First-principles data

| Formula | Symmetry | Case | Theory | Remark | Calculated electronic band gap [eV] |
|---|---|---|---|---|---|
| Mn3Ga2O8 | C2/m | - | DFT-HSE06 | - | 2.5 |
| Rb6ZnCl8 | R-3 | - | DFT-HSE06 | - | 5.8 |
| perovskite BaHfS₃ | - | - | DFT-HSE06 | - | 2.1 |
| CsNa₂TlCl₄ | P2/m | - | DFT (LDA) | - | 3.3 |
| C₁₃H₁₀N₄O₄ | P1̄ | - | DFT-HSE06 | - | 2.7 |
| Cs₃SbSe₄ | Pnma | - | DFT-HSE06 | - | 2.5 |
| KTlCu₂Br₄ | I222 | - | DFT-HSE06 | - | 3.6 |
| TiPtCoAl | F4̄3m | - | DFT-HSE06 | not the ground state | 0.0 |
| double perovskite Sr₂AlTaO₆ | Fm3̄m | - | DFT-HSE06 | - | 5.2 |
| VPt₂S₂Se₄ | P3̄m1 | nonmagnetic calculation | r2SCAN+D3(BJ) | - | 0.0 |
| V₄Ni | C2/m | -1.5% (001) biaxial strain | DFT-HSE06 | - | 0.0 |
| CuSc2B4O10 | P21/c | - | DFT-r2SCAN | - | 1.6 |
| Na₂SrMnP₂O₈ | P3̄m1 | with the lattice vectors of Na₂BaMnP₂O₈ | PBEsol+DMFT | - | 5.6 |
| GdAl(BO₃)₂ | Ibam | - | DFT-HSE06 | - | 6.3 |
| AgCuBr₄ | C2/c | - | r2SCAN+rVV10 | - | 0.2 |
| Fe₇Co | I4/mmm | (100) slab, d_slab = 9.9 Å | DFT-PBEsol | - | 0.0 |